First-principles data

formula & space group & system & functional & remark & result \\
\hline
double perovskite AgCs$_2$AsCl$_6$ & - & - & r2SCAN with spin–orbit coupling & - & valence spin splitting 0.00 meV; valence spin splitting coefficient α 0.00 eV Å; conduction spin splitting 0.00 meV; conduction spin splitting coefficient α 0.00 eV Å \\
CsLa(SO4)2 & P21/c & - & r2SCAN & - & bulk modulus 31 GPa \\
Fe$_2$Ba$_4$S$_4$I$_5$ & I4/m & - & r2SCAN+rVV10 & without LO-TO splitting & highest zone-center phonon 401 cm-1 \\
IrZnCa$_2$O$_6$ & C2/m & - & r2SCAN & - & shear modulus 50.2 GPa; Young's modulus 136 GPa; Poisson ratio 0.35; density 6.19 g/cm³; hydrostatic bulk modulus 149 GPa; universal anisotropy index 0.49 \\
skutterudite Ru$_4$CeSb$_{12}$ & - & - & r2SCAN+rVV10 & - & volume 24 Å³/atom \\
strontium zinc oxide & R$\bar{3}$m & (10$\bar{1}$0) plane strained biaxially by +2%, remaining dimensions unchanged & PBEsol & - & static dielectric constant 8 \\
Ti$_5$Ge$_3$ & I4/mcm & - & r2SCAN & - & electrons outside the atoms per formula unit 0.02 \\
AgTaZr & P4/nmm & - & rev-vdW-DF2 & - & formation energy -0.1 eV/atom \\